DFT results

Within DFT-r2SCAN, KP₄N₇ (Pmn2₁, No. 31) is found to have a VB1–VB2 splitting of 0.00 eV.
CaMg2Zn3 (P63/mmc) was studied in DFT-r2SCAN, where its 11 component of the elastic stiffness tensor in Voigt notation equals 85.6 GPa, its 12 component of the elastic stiffness tensor in Voigt notation equals 38.0 GPa, its 13 component of the elastic stiffness tensor in Voigt notation equals 24.2 GPa, its 33 component of the elastic stiffness tensor in Voigt notation equals 84.4 GPa and its 44 component of the elastic stiffness tensor in Voigt notation equals 25.5 GPa.
Zr₂NbRh₅ intermetallic (Pbam, No. 55) was studied in DFT-r2SCAN, where its principal EFG component V_zz at the Zr site equals -1.39 ×10²¹ V/m², its EFG asymmetry (Zr) equals 0.02, its magnitude of the Zr quadrupole coupling constant equals 5.93 MHz, its Zr NQR frequency ν_NQR (highest line) equals 1.78 MHz, its principal EFG component V_zz at the Nb site equals 5.45 ×10²¹ V/m² and its EFG asymmetry (Nb) equals 0.64.
Holes in ZnGeN₂ (I-42d, No. 122) was studied in HSE06 + spin-orbit coupling, where its maximum PF/τ at 300 K with a Seebeck coefficient of at least 100 μV/K in magnitude equals 19 ×10¹⁰ W/(m K² s).
Si-site B adjacent to a N monovacancy in sinoite (Si₂N₂O) was studied in DFT-r2SCAN (remark: B_Si–v_N can rearrange into a lower defect), where its metastable trap level E_t − E_v (+1/0) equals 0.08 eV, its metastable trap level E_t − E_v (0/-1) equals 4.67 eV and its metastable trap level E_t − E_v (-1/-2) equals 4.59 eV.
YRh₄Al₃ intermetallic (R-3m, No. 166) was studied in DFT-r2SCAN, where its ρλ figure of merit along the worst transport axis equals 44.0 ×10⁻¹⁶ Ω m².
Ca₂La₈Cr₅Ti₅O₃₀ (P-1, No. 2) was studied in r2SCAN+U, where its n-type DOS effective mass equals 1.3 m_0, its effective conduction band density of states (300 K) equals 3.5e+19 per cm³, its ΔE to next CB (same spin) equals 0.11 eV, its absolute energy difference between the majority- and minority-spin conduction band edges equals 0.31 eV, its m_h* equals 6.0 m_0 and its valence-band density-of-states effective mass equals 5.0 m_0.
C₂₀H₁₀Cl₂N₂O₂ (P-1, No. 2) was studied in r2SCAN+rVV10, where its 11 component of the elastic stiffness tensor in Voigt notation equals 23.0 GPa, its 12 component of the elastic stiffness tensor in Voigt notation equals 21.9 GPa, its 13 component of the elastic stiffness tensor in Voigt notation equals 4.6 GPa, its 22 component of the elastic stiffness tensor in Voigt notation equals 47.5 GPa, its 23 component of the elastic stiffness tensor in Voigt notation equals 8.8 GPa and its 33 component of the elastic stiffness tensor in Voigt notation equals 64.6 GPa.